DFT results

K3DyV2O8 (potassium dysprosium vanadium oxide) (P-3m1); r2SCAN meta-GGA (remark: 4f levels left out); hull distance 6 meV per atom; D_calc 3.71 g cm⁻³
Li2CoGeO4 (Pc); r2SCAN+U; hull distance 0.0 meV per atom; D_calc 4.00 g cm⁻³
C9H7NO4Zn (C2/c); r2SCAN+rVV10; hull distance 161 meV per atom; cohesion energy 5.18 eV atom⁻¹; D_calc 2.19 g cm⁻³
K6Na3GaSb4 (P63/mmc); r2SCAN+rVV10; hull distance 0.0 meV per atom; cohesion energy 2.25 eV atom⁻¹; D_calc 3.10 g cm⁻³; spin-orbit-corrected formation energy per atom -0.597 eV atom⁻¹
Tl2NiInF6 (Fm-3m); r2SCAN+U; hull distance 129 meV per atom; D_calc 7.37 g cm⁻³; spin-orbit-corrected formation energy per atom -2.113 eV atom⁻¹
Cu3Ti2Nb2O12 (copper titanium niobium oxide) (C2/m); r2SCAN meta-GGA; hull distance 31 meV per atom; cohesion energy 5.91 eV atom⁻¹; D_calc 5.36 g cm⁻³
K2Sb(SO4)F3 (P2_12_12_1); r2SCAN meta-GGA; hull distance 0.0 meV per atom; cohesion energy 4.16 eV atom⁻¹; D_calc 3.26 g cm⁻³; spin-orbit-corrected formation energy per atom -2.228 eV atom⁻¹
CaLaCu4Si2 (calcium lanthanum copper silicide) (P-6m2); r2SCAN meta-GGA; hull distance 68 meV per atom; cohesion energy 4.24 eV atom⁻¹; D_calc 5.57 g cm⁻³
CsScSe2 (cesium scandium selenide) (R-3m); r2SCAN+rVV10; hull distance 0.0 meV per atom; cohesion energy 4.46 eV atom⁻¹; D_calc 4.85 g cm⁻³
Cs2GeP4O13 (P-1); r2SCAN meta-GGA; hull distance 0.0 meV per atom; cohesion energy 5.12 eV atom⁻¹; D_calc 3.61 g cm⁻³; vs measured: density = 3.66 g/cm³ (triclinic, single crystal, 298 K, calculated from X-ray cell, single-crystal X-ray diffraction)
TlV5Se8 (Cm); r2SCAN meta-GGA; hull distance 4 meV per atom; cohesion energy 4.21 eV atom⁻¹; D_calc 6.08 g cm⁻³; spin-orbit-corrected formation energy per atom -0.936 eV atom⁻¹
K2AlCl4F (P4/mmm); r2SCAN+rVV10; hull distance 14 meV per atom; cohesion energy 3.91 eV atom⁻¹; D_calc 2.30 g cm⁻³
CsVI3 (cesium vanadium iodide) (P6_3/mmc); r2SCAN+U+rVV10; hull distance 0.0 meV per atom; D_calc 4.87 g cm⁻³; spin-orbit-corrected formation energy per atom -1.196 eV atom⁻¹
C10H13N3O3 (P-1); r2SCAN+rVV10; hull distance 255 meV per atom; cohesion energy 4.71 eV atom⁻¹; D_calc 1.51 g cm⁻³
CuFeRhO4 (copper iron rhodium oxide) (P4_122); r2SCAN+U; hull distance 43 meV per atom; D_calc 6.37 g cm⁻³
NaCu3TiSe4 (sodium copper titanium selenide) (P-43m); r2SCAN meta-GGA; hull distance 0.0 meV per atom; cohesion energy 3.86 eV atom⁻¹; D_calc 4.77 g cm⁻³
HgSc(CO3)2 (P-1); r2SCAN meta-GGA; hull distance 0.0 meV per atom; cohesion energy 5.55 eV atom⁻¹; D_calc 4.94 g cm⁻³; spin-orbit-corrected formation energy per atom -1.873 eV atom⁻¹
TlAg3HfS4 (thallium silver hafnium sulfide) (P-43m); r2SCAN+rVV10; hull distance 91 meV per atom; cohesion energy 4.08 eV atom⁻¹; D_calc 5.77 g cm⁻³; spin-orbit-corrected formation energy per atom -0.635 eV atom⁻¹
Cs2Mg3Te4 (cesium magnesium telluride) (Ibam); r2SCAN+rVV10; hull distance 0.0 meV per atom; cohesion energy 3.12 eV atom⁻¹; D_calc 4.19 g cm⁻³; spin-orbit-corrected formation energy per atom -1.221 eV atom⁻¹
beryllium selenide (P-3m1); r2SCAN+rVV10; hull distance 110 meV per atom; cohesion energy 4.13 eV atom⁻¹; D_calc 3.96 g cm⁻³; vs measured: BeSe (F-43m): cohesive energy = 725 kJ/mol (heats of formation); BeSe (sphalerite, F-43m): density = 4.315 g/cm³
Na2Sr3CeS6 (C2/m); r2SCAN+rVV10; hull distance 26 meV per atom; cohesion energy 4.69 eV atom⁻¹; D_calc 3.55 g cm⁻³
AgMnF6 (P-1); r2SCAN+U; hull distance 0.0 meV per atom; D_calc 4.53 g cm⁻³
LiCeSnCl6 (lithium cerium tin chloride) (P-31c); r2SCAN+U; hull distance 58 meV per atom; D_calc 3.18 g cm⁻³
Rb2NaCaBr5 (rubidium sodium calcium bromide) (Cmc2_1); r2SCAN+rVV10; hull distance 33 meV per atom; cohesion energy 3.42 eV atom⁻¹; D_calc 3.50 g cm⁻³
NaIn2F7 (sodium indium fluoride) (Cmmm); r2SCAN meta-GGA; hull distance 51 meV per atom; cohesion energy 4.01 eV atom⁻¹; D_calc 4.38 g cm⁻³
K2Tl2SnCl6 (potassium thallium tin chloride) (C2/m); r2SCAN+rVV10; hull distance 50 meV per atom; cohesion energy 3.19 eV atom⁻¹; D_calc 3.79 g cm⁻³; spin-orbit-corrected formation energy per atom -1.532 eV atom⁻¹
YAsO3 (R3m); r2SCAN meta-GGA; hull distance 77 meV per atom; cohesion energy 5.69 eV atom⁻¹; D_calc 4.05 g cm⁻³
Rb3AuF7 (rubidium gold fluoride) (P4/mbm); r2SCAN meta-GGA; hull distance 23 meV per atom; cohesion energy 3.27 eV atom⁻¹; D_calc 4.83 g cm⁻³; spin-orbit-corrected formation energy per atom -2.208 eV atom⁻¹
C12H15NO2 (P2_1); r2SCAN+rVV10; hull distance 141 meV per atom; cohesion energy 4.81 eV atom⁻¹; D_calc 1.40 g cm⁻³
KYRuH6 (F-43m); r2SCAN meta-GGA; hull distance 0.0 meV per atom; cohesion energy 3.30 eV atom⁻¹; D_calc 4.04 g cm⁻³
BaZrCl6 (barium zirconium chloride) (C2/c); r2SCAN+rVV10; hull distance 0.0 meV per atom; cohesion energy 4.51 eV atom⁻¹; D_calc 3.22 g cm⁻³; vs measured: BaZrCl6 (phase not stated): density = 3.15 g/cm³ (298 K)
BaFePuO6 (barium iron plutonium oxide) (P-31c); r2SCAN+U; hull distance 80 meV per atom; D_calc 6.16 g cm⁻³; spin-orbit-corrected formation energy per atom -2.549 eV atom⁻¹